Computed values

With DFT (PBEsol), we obtain for In2AlP2As (P3m1) a unit cell volume (Z = 1) of 147.1 Å³.

Calculations on CoTa₂ (I4/mcm, tetragonal) with r2SCAN meta-GGA yield a unit-cell volume (Z = 4) of 183.5 Å³.

With DFT (PBEsol), we obtain for BaSrTi2O6 (P4/mmm) a conventional cell volume of 121.8 Å³ and a number of atoms in the cell of 10.

Calculations on zircon-type thulium orthophosphate with r²SCAN0 yield a conventional cell volume of 271.4 Å³ and a number of formula units Z of 4.

Calculations on emplectite (BiCuS₂) with PET-MAD-S 1.6 (machine-learned potential) yield a unit cell volume of 352.9 Å³, a number of atoms in the cell of 16 and a volume per atom of 22.05 Å³.

With r2SCAN meta-GGA, we obtain for ordered Cd₀.₅Hg₀.₅Te (I-42d, tetragonal) a cell volume V (16 atoms) of 565.9 Å³ and a volume per atom of 35.37 Å³.

With DFT (PBEsol), we obtain for Hf₂Sc₂O₇ (C2/m, monoclinic) a unit-cell volume (22 atoms) of 314.9 Å³.

Calculations on HfCaN₂ (R-3m, rhombohedral) with DFT (PBEsol) yield a conventional cell volume (hexagonal axes, Z = 3) of 153.6 Å³.

Calculations on Th₂N₂Po (I4/mmm, tetragonal) with r2SCAN meta-GGA yield a volume of the unit cell (10 atoms) of 228.6 Å³ and a volume per atom of 22.86 Å³.

With SevenNet-0 (machine-learned potential), we obtain for TiO2 (P6222) a unit cell volume of 181.3 Å³ and a number of formula units Z of 3.

With r2SCAN meta-GGA, we obtain for Al₂₀Mo₂Ca (Fd-3m, cubic) a unit cell volume of 3062 Å³ and a number of atoms in the cell of 184.

With r2SCAN meta-GGA, we obtain for Zn₂Rb₆O₅ (C2/m, monoclinic) a unit-cell volume of 578.5 Å³ and a number of formula units Z of 2.

Calculations on Hf₂BiNaO₆ (R3, rhombohedral) with MACE-MPA-0 (machine-learned potential) yield a unit cell volume (hexagonal axes) of 412.6 Å³ and a number of atoms in the cell of 30.

With r2SCAN meta-GGA, we obtain for KAlTe2 (C2/c) a unit cell volume (16 atoms) of 595.8 Å³ and a volume per atom of 37.24 Å³.

Calculations on Co₃Ru₃NbTa (P4mm, tetragonal) with DFT-LDA yield a cell volume (8 atoms) of 102.1 Å³.

Calculations on ordered Rb₀.₅Cs₀.₅InSe₂ (P-6m2, hexagonal) with TM yield a conventional cell volume (8 atoms) of 232.6 Å³.

Calculations on β-bismuth tantalate with r²SCAN+rVV10 yield a volume of the conventional unit cell of 322.1 Å³, a number of atoms in the cell of 24 and a volume per atom of 13.42 Å³.

Calculations on MnP-type nickel germanide with DFT (PBE) yield a unit cell volume of 109.8 Å³ and a number of atoms in the cell of 8.

With HSE06 hybrid DFT, we obtain for InHf₂Te₄ (P2/m, monoclinic) a cell volume of 237.4 Å³ and a number of formula units Z of 1.

Calculations on Ga₅H₉ (I4mm, tetragonal) with PET-MAD-S 1.6+D3(BJ) (machine-learned potential) yield a unit cell volume of 482.3 Å³ and a number of formula units Z of 2.

Calculations on Cd3SeTe2 (I-4m2) with SG4 yield a conventional cell volume (12 atoms) of 385.8 Å³.

With r2SCAN meta-GGA, we obtain for Zn₂CuCa (R3m, rhombohedral) a cell volume (hexagonal axes, Z = 3) of 235.8 Å³ and a volume per atom of 19.65 Å³.

Calculations on SnAg₂Te₃ (Cmc2₁, orthorhombic) with r2SCAN meta-GGA yield a unit-cell volume of 808.0 Å³ and a number of atoms in the cell of 24.

With DFT (PBEsol), we obtain for Al₆Cu₂RuCo₃ (I4mm, tetragonal) a unit cell volume of 291.8 Å³ and a number of formula units Z of 2.